At the DFT-PBEsol level, Mg2Cd5Te7 (R3m) shows a mean electron effective mass of 0.08 electron masses.

According to DFT-PBEsol, In2Al2SbAs3 (P-4m2) (+1.5% uniaxial strain along [001], other dimensions held) has a lowest optical phonon at the zone centre (negative if imaginary) of 35.56 cm⁻¹.

At the r2SCAN+rVV10 level, WMo<sub>3</sub>S<sub>8</sub> (P-6m2) (calculated at 600 K) shows a frequency below which heat is carried (50%) of 111 cm-1 and a frequency below which heat is carried (90%) of 162 cm-1.

According to r2SCAN+U, Y2NiB4O10 (P21/c) has an energy above hull of 0.0 meV/atom and a density of 4.77 g/cm³.

According to DFT-HSE06, MgYAlPb<sub>2</sub> (P3m1) has a lowest optical phonon at the zone centre (negative if imaginary) of 57.57 cm⁻¹.

At the r2SCAN+rVV10 level, YGeTe<sub>4</sub> (Cmc2<sub>1</sub>) shows a states at the Fermi level of 0.32 per eV per atom.

According to RPA+ on HSE06's orbitals, vacancy-mediated S diffusion on the O sublattice in α-quartz GeO<sub>2</sub> (neutral charge state) (remark: The program warned of excitonic_instability at the lowest form or on the highest hop, so an electronic state may not be the lowest; At the highest saddle the closed shell isn't the lowest electronic state; this method missed its lab check) has a migration barrier (along [0 0 1]) of 3.54 eV.

According to r2SCAN with HSE06 band edges, the Mg<sub>Li</sub> defect in LiGeBO<sub>4</sub> (I-4) (optimal growth conditions for forming the defect) has a formation energy with Fermi level in mid gap of 0.21 eV.

At the DFT-r2SCAN level, PdPtGe2 (Pmn21) shows an electrons per atom (filled shells, Pd 4d) of 9.2, a band centre from the Fermi level (filled shells, Pd 4d) of -4.06 eV, an electrons per atom (filled shells, Pt 5d) of 8.9, a band centre from the Fermi level (filled shells, Pt 5d) of -4.28 eV, an electrons per atom (filled shells, Ge 4s) of 1.5 and a band centre from the Fermi level (filled shells, Ge 4s) of -9.19 eV.

According to r2SCAN+U, In2AlCrO6 (R3) (at 300 K) has a lattice thermal conductivity (a) of 13 W/(m K), a lattice thermal conductivity (b) of 13 W/(m K) and a lattice thermal conductivity (c) of 13 W/(m K).

At the DFT-r2SCAN level, NiRh<sub>5</sub>Al<sub>6</sub> (Immm) shows a nearest neighbours (Ni–Al) of 2.54 Å and a nearest neighbours (Rh–Al) of 2.56 Å.

At the DFT-r2SCAN level, LaY<sub>4</sub>Se<sub>5</sub> (R-3m) shows a calculated band gap of 0.00 eV.

According to DFT-r2SCAN, Sc<sub>6</sub>RhAl<sub>5</sub> (Cmmm) has a shear modulus of 43.3 GPa, a Young's modulus of 112 GPa, a Poisson ratio of 0.29, a density of 3.74 g/cm³, a hydrostatic bulk modulus of 89.9 GPa and a universal anisotropy index of 3.8.

According to DFT-HSE06, Mn<sub>2</sub>IrRu<sub>2</sub>PtAl<sub>2</sub> (P-4m2) has a calculated band gap of 0.00 eV.

According to DFT-r2SCAN, chalcopyrite CuGaS<sub>2</sub> (calculated at 600 K) has a lattice thermal conductivity of 4.8 W/(m K), an isotopically pure lattice thermal conductivity of 4.8 W/(m K), a lattice thermal conductivity in 100 nm grains of 2.6 W/(m K), a lattice thermal diffusivity of 2.2 mm²/s, an isochoric heat capacity of 2.17 MJ/(m³ K) and a heat capacity weighted anharmonic linewidth percent of frequency of 6.3.

At the HSE06+BSE level, InNbO4 (Pnc2) (+2.4% biaxial strain in the (001) plane) shows a binding energy of the lowest direct exciton of 0.472 eV and a refractive index at 589 nm with excitons of 2.359.